DFT results

V2Mg3O8 (No. 64); PET-MAD-S 1.6 (machine-learned potential); volume of the conventional unit cell 573.5 Å³; number of atoms in the cell 52
δ-TiH2 (No. 225); revPBE; unit cell volume 87.84 Å³; number of formula units Z 4; volume per atom 7.320 Å³
Ba2ZnWO6 (Fm-3m); PET-OMat-S (machine-learned potential); unit cell volume (Z = 4) 562.6 Å³
ScNiAl3 (P21/m); r²SCAN; cell volume 161.4 Å³; number of atoms in the cell 10
Na4AsI (No. 139); PBE; unit cell volume (Z = 2) 387.2 Å³; volume per atom 32.27 Å³
HfSi (No. 65); r²SCAN; unit cell volume (Z = 2) 69.80 Å³
SnAgCaSbO6 (No. 148); r²SCAN; conventional cell volume (hexagonal axes) 814.8 Å³; number of atoms in the cell 60
VNi2Te6 (C2/m); rVV10; unit cell volume 470.1 Å³; number of formula units Z 2; volume per atom 26.12 Å³
Ca2(O2)Cl2 (P-3m1); r2SCAN+rVV10; cell volume V 119.7 Å³; number of atoms in the cell 6; volume per atom 19.95 Å³
ZnBaGe (No. 129); HSE12+SOC; unit cell volume (6 atoms) 159.9 Å³
Sr2Al2S5 (C2/c); HSE06; cell volume V (72 atoms) 1740 Å³; volume per atom 24.16 Å³
half-Heusler HfPtGe (F-43m); PBEsol; unit cell volume (Z = 4) 227.6 Å³
ordered AlTa0.5Nb0.5O4 (No. 71); SevenNet-l3i5 (machine-learned potential); cell volume (24 atoms) 255.2 Å³; volume per atom 10.63 Å³
LaSO (Cmce); SCAN; cell volume 465.3 Å³; number of atoms in the cell 24; volume per atom 19.39 Å³
CuW (No. 129); PBEsol; unit cell volume (4 atoms) 55.46 Å³
YSc2N3 (No. 59); r²SCAN; cell volume V 150.6 Å³; number of atoms in the cell 12; volume per atom 12.55 Å³
Ni2CsP2 (No. 139); PBE; unit cell volume (10 atoms) 214.1 Å³; volume per atom 21.41 Å³
CoAuP (No. 216); rev-vdW-DF2; unit cell volume 177.8 Å³; number of atoms in the cell 12; volume per atom 14.81 Å³
Co4CsO8 (No. 194); r²SCAN; unit cell volume (26 atoms) 385.3 Å³; volume per atom 14.82 Å³
Gd3FeO6 (Cmc21); PBE; cell volume 564.0 Å³; number of formula units Z 4; volume per atom 14.10 Å³
AuPt3Hf4 (No. 6); rMS-RPBEl; unit cell volume (8 atoms) 149.7 Å³; volume per atom 18.71 Å³
Fe7Ge4 (No. 166); r²SCAN; unit cell volume (hexagonal axes, Z = 3) 430.3 Å³
MgAg2GeTe4 (No. 82); r²SCAN; unit-cell volume (16 atoms) 510.7 Å³; volume per atom 31.92 Å³
Ga2Fr2As2O (No. 12); AM05; cell volume (14 atoms) 384.3 Å³